Calculated properties

## LaScIn2 (P4/mmm)
r²SCAN results
hydrostatic bulk modulus: 57.0 GPa

## CaTe3O8 (C2/c)
r²SCAN results
hydrostatic bulk modulus: 58.8 GPa